First-principles data

r²SCAN run on trigonal magnesium selenide (MgSe) (P3m1, no. 156) finished: lowest zone-center optical phonon frequency (negative if imaginary) = 32.94 cm-1, average high-frequency dielectric constant = 4.238, long-wavelength refractive index n∞ averaged over polarisation directions = 2.058, birefringence (ne − no) = 0.015; vs lab value: MgSe (rock salt, Fm-3m): refractive index 2.44 (at 589 nm); MgSe (rock-salt, Fm-3m): electronic permittivity 5.95
SevenNet-0 (machine-learned potential) run on pyrite-type PtSb2 (Pa-3), -2.25% biaxial strain in the (001) plane finished: lowest zone-center optical phonon frequency (negative if imaginary) = 39.23 cm-1
PBEsol run on TiSe (P63/mmc) finished: lowest zone-center optical phonon frequency (negative if imaginary) = 175.1 cm-1
HSE06 run on cubic AlAgPdHf (F-43m, no. 216), pressure: 5 GPa finished: lowest zone-center optical phonon frequency (negative if imaginary) = 108.1 cm-1
PBEsol run on β-WB (Cmcm) finished: lowest zone-center optical phonon frequency (negative if imaginary) = 157.1 cm-1
vdW-DF run on rhombohedral caesium bifluoride (CsHF2) (R-3m, no. 166) finished: lowest zone-center optical phonon frequency (negative if imaginary) = 86.63 cm-1
PET-OMAD-S (machine-learned potential) run on InHCl (I4/mmm) (remark: doubtful: it relaxed to a cell whose proportions differ from the given one's by over 8%) finished: lowest zone-center optical phonon frequency (negative if imaginary) = -67.76 cm-1
r²SCAN run on trigonal Cu2ScCaSi2 (P-3m1, no. 164) finished: lowest zone-center optical phonon frequency (negative if imaginary) = 70.23 cm-1
PET-OMat-S (machine-learned potential) run on hexagonal AlW2HfC2 (P63/mmc, no. 194) finished: lowest zone-center optical phonon frequency (negative if imaginary) = 48.95 cm-1
SOGGA run on monoclinic SnSi6C (Pm, no. 6) (remark: doubtful) finished: lowest zone-center optical phonon frequency (negative if imaginary) = 41.01 cm-1
r²SCAN run on cubic Ni2ZrMg (Fm-3m, no. 225) finished: lowest zone-center optical phonon frequency (negative if imaginary) = 119.8 cm-1
PET-OMat-S+D3(BJ) (machine-learned potential) run on monoclinic BiNbMg4N6 (Cm, no. 8) finished: lowest zone-center optical phonon frequency (negative if imaginary) = 117.9 cm-1
MACE-MPA-0 (machine-learned potential) run on ε1-tricopper germanide, -1.5% strain applied along the [001] axis finished: lowest zone-center optical phonon frequency (negative if imaginary) = 83.15 cm-1
rVV10 run on tetragonal Hf3Se2 (I4/mmm, no. 139) finished: lowest zone-center optical phonon frequency (negative if imaginary) = 70.06 cm-1
PET-OMat-S (machine-learned potential) run on AuLi2Zn (F-43m) finished: lowest zone-center optical phonon frequency (negative if imaginary) = 120.6 cm-1
LDA run on tetragonal Tl2HSBr (P4mm, no. 99) finished: lowest zone-center optical phonon frequency (negative if imaginary) = -271.8 cm-1
r²SCAN run on rhombohedral LuLaCdSiO6 (R3, no. 146) finished: lowest zone-center optical phonon frequency (negative if imaginary) = 112.4 cm-1, average high-frequency dielectric constant = 4.255, long-wavelength refractive index n∞ averaged over polarisation directions = 2.063, birefringence (ne − no) = -0.089
PBEsol run on trigonal BiPbPtO6 (P312, no. 149), +1.2% (0001) biaxial strain finished: lowest zone-center optical phonon frequency (negative if imaginary) = 65.62 cm-1
LDA run on tetragonal AgTi2 (I4/mmm, no. 139) finished: lowest zone-center optical phonon frequency (negative if imaginary) = 132.0 cm-1
PBEsol run on Ca2MgSO6 (Fm-3m) finished: lowest zone-center optical phonon frequency (negative if imaginary) = -153.8 cm-1, average high-frequency dielectric constant = 3.722, long-wavelength refractive index n∞ averaged over polarisation directions = 1.929, birefringence (ne − no) = 0.000
MACE-MPA-0 (machine-learned potential) run on Ta2CoAl3 (R-3m) finished: lowest zone-center optical phonon frequency (negative if imaginary) = 95.55 cm-1
HSE06 run on TiMo2Sb (P42/mmc) finished: lowest zone-center optical phonon frequency (negative if imaginary) = 111.1 cm-1
PET-OMat-S (machine-learned potential) run on rhombohedral Ba2TlNaBr6 (R3, no. 146) finished: lowest zone-center optical phonon frequency (negative if imaginary) = 33.05 cm-1
rVV10 run on rhombohedral Ti3Te4 (R-3m, no. 166) finished: lowest zone-center optical phonon frequency (negative if imaginary) = 35.51 cm-1
r²SCAN+D4 run on orthorhombic RbO2Cl (Cmcm, no. 63), -0.5% (001) biaxial strain finished: lowest zone-center optical phonon frequency (negative if imaginary) = 27.81 cm-1, average high-frequency dielectric constant = 2.496, long-wavelength refractive index n∞ averaged over polarisation directions = 1.580
r²SCAN run on cubic ScMg2 (Fd-3m, no. 227) finished: lowest zone-center optical phonon frequency (negative if imaginary) = 115.2 cm-1
LDA+SOC run on Fr2CsH3 (I4/mmm) finished: lowest zone-center optical phonon frequency (negative if imaginary) = 20.15 cm-1
HSE06+D3 run on CdPSeO2 (C2/m) finished: lowest zone-center optical phonon frequency (negative if imaginary) = 18.77 cm-1
HSE06 run on rock-salt ScN (Fm-3m), +3% uniaxial strain along [111] finished: lowest zone-center optical phonon frequency (negative if imaginary) = 287.3 cm-1
MACE-MPA-0 (machine-learned potential) run on trigonal Al2TiLaO6 (P-3m1, no. 164) finished: lowest zone-center optical phonon frequency (negative if imaginary) = 91.16 cm-1
rev-vdW-DF2 run on tetragonal CuKI2 (I-42d, no. 122) (remark: doubtful: it relaxed to a cell whose proportions differ from the given one's by over 8%) finished: lowest zone-center optical phonon frequency (negative if imaginary) = 30.56 cm-1
PET-MAD-S 1.6 (machine-learned potential) run on orthorhombic tantalum monoboride (TaB) (Cmcm, no. 63) finished: lowest zone-center optical phonon frequency (negative if imaginary) = 165.5 cm-1